Computed values

r2SCAN+U run on CuHgPdO4 [Imma] finished: enthalpy of formation = -0.62 eV/atom
r2SCAN+U run on Fr2NaMo3F12 [R-3m] finished: enthalpy of formation = -2.90 eV/atom
PET-OMat-S (machine-learned potential) run on BaZnIn3 [I4mm] finished: enthalpy of formation = -0.37 eV/atom
r2SCANh run on CdBe15Te8S8 [C2] finished: enthalpy of formation = -0.77 eV/atom
DFT-PBEsol run on Cr2InGaO6 [Pm] finished: enthalpy of formation = -1.75 eV/atom
DFT-PBEsol run on ScZn2 [P6/mmm] finished: enthalpy of formation = -0.38 eV/atom
r2SCAN+D4 run on Bi2Sb2Se3 [R-3m] finished: enthalpy of formation = -0.30 eV/atom
DFT-r2SCAN run on CeIrH4 [C2/c] finished: enthalpy of formation = -0.60 eV/atom
r2SCAN+D3(BJ) run on Li3BrICl [Cc] (remark: doubtful: it includes the strain energy of another functional's geometry) finished: enthalpy of formation = -1.86 eV/atom
DFT-r2SCAN run on Mg2Ni6C [Fm-3m] finished: enthalpy of formation = -0.18 eV/atom
OFR2 run on La3InGa [Fmmm] (remark: doubtful: it includes the strain energy of another functional's geometry) finished: enthalpy of formation = -0.52 eV/atom
r2SCAN+rVV10 run on 2H delafossite AuAlO2 finished: enthalpy of formation = -2.12 eV/atom
r2SCANh run on orthorhombic ZnGeN2 [Pna21] finished: enthalpy of formation = -0.35 eV/atom
MS1 run on HfZrNi2Si4 [P4mm] (remark: doubtful: it includes the strain energy of another functional's geometry) finished: enthalpy of formation = -0.54 eV/atom
DFT-r2SCAN run on Ni12Ga3Sn [Im-3m] finished: enthalpy of formation = -0.23 eV/atom
r2SCAN+rVV10 run on Rb3Al2P3 [P2_1/m] finished: enthalpy of formation = -0.73 eV/atom